Calculated properties

ordered Cs₁.₅Li₀.₅UTe₃ in C2/m, No. 12 | r²SCAN+rVV10 | band centre from the Fermi level (filled shells, Te 5s) -10.57 eV | electrons per atom (filled shells, Te 5p) 4.7 | band centre from the Fermi level (filled shells, Te 5p) -2.04 eV
Ag3Bi4S8 in C2/m | r²SCAN | band centre from the Fermi level (filled shells, S 3p) -2.85 eV
gold indium telluride Au₂InTe₄ in I4₁/amd, No. 141 | r²SCAN+rVV10 | band centre from the Fermi level (filled shells, Te 5s) -11.61 eV | electrons per atom (filled shells, Te 5p) 4.3 | band centre from the Fermi level (filled shells, Te 5p) -3.12 eV
BaLa5Bi6 in C2/m | r²SCAN+rVV10 | band centre from the Fermi level (filled shells, Bi 6s) -9.70 eV | electrons per atom (filled shells, Bi 6p) 3.9 | band centre from the Fermi level (filled shells, Bi 6p) -1.17 eV